{"compound": "Ca3GeSe4", "space_group": "R-3m", "system": "(0001) surface", "method": "r²SCAN+rVV10", "surface ionization potential [eV]": 5.5}
{"compound": "BeZnGe2As4", "space_group": "I-4", "system": "(110) surface, ending in As over ZnGe, from the bulk band edges", "method": "HSE06 hybrid DFT", "surface ionization potential [eV]": 5.2}